DFT results

VASP (PBEsol) predicts that Be-doped GaP (10^19 cm⁻³) grown at 750 °C with an anion share of 0 has a log₁₀ of the valence-band hole concentration in cm⁻³ of 19.00, a thermal ionisation energy of the acceptor of 0.0392 eV, a compensating charge density (log10 of the value in cm⁻³) of 13.78 and a solute supersaturation Δμ of -0.281 eV.
VASP (PBEsol with hybrid band edges) predicts that CdTe, doped with 10^17.75 cm⁻³ As, grown at 1000 °C with anion share 0.2 has a log₁₀ of the valence-band hole concentration in cm⁻³ of 17.34, a compensating charge density (log10 of the value in cm⁻³) of 17.29 and a solute supersaturation Δμ of -0.679 eV.
VASP (PBEsol) predicts that Be- and Te-doped GaAs (N_Be = 10^20.3 cm⁻³, N_Te = 10^18.2 cm⁻³, T_growth = 900 °C, anion share = 0.55) has a log₁₀ of the valence-band hole concentration in cm⁻³ of 20.30, a log10 of the solid solubility limit in atoms/cm³ of 20.82 and a solute supersaturation Δμ of -0.344 eV.
Our DFT code (r²SCAN) predicts that Ge grown at 750 °C and doped with Ga to 10^19.75 cm⁻³ has a log₁₀ of the valence-band hole concentration in cm⁻³ of 19.75, a thermal ionisation energy of the acceptor of 0.00847 eV and a solute supersaturation Δμ of -0.702 eV.
Our DFT code (r²SCAN) predicts that CuAlO2:Mg ([Mg] = 10^19.85 cm⁻³, growth temperature 1080 °C, anion share 0.85, Cu share 1) has a log₁₀ of the valence-band hole concentration in cm⁻³ of 19.28, a thermal ionisation energy of the acceptor of 0.541 eV, a compensating charge density (log10 of the value in cm⁻³) of 14.15 and a solute supersaturation Δμ of -0.779 eV.
Our DFT code (r²SCAN) gives Mg-doped InP (10^17.3 cm⁻³) grown at 950 °C with an anion share of 0.7 a log₁₀ of the valence-band hole concentration in cm⁻³ of 17.27, a thermal ionisation energy of the acceptor of 0.0331 eV, a compensating charge density (log10 of the value in cm⁻³) of 13.37 and a solute supersaturation Δμ of -0.891 eV.
Our DFT code (r²SCAN) predicts that Nb-doped WSe2 (10^20.3 cm⁻³) grown at 1100 °C with an anion share of 0.9 has a log₁₀ of the valence-band hole concentration in cm⁻³ of 20.30, a thermal ionisation energy of the acceptor of 0.0823 eV and a solute supersaturation Δμ of -0.306 eV.
Our DFT code (r²SCAN) predicts that ZnSe with 25% ZnS, doped with 10^15.3 cm⁻³ Li, grown at 1000 °C with anion share 0.83 and 10^−1 bar of hydrogen, annealed at 500 °C (remark: hydrogen from H2 or its compound with the anion, whichever gives it the lower chemical potential) has a log₁₀ of the valence-band hole concentration in cm⁻³ of 17.41, a compensating charge density (log10 of the value in cm⁻³) of 12.16 and a solute supersaturation Δμ of -1.69 eV.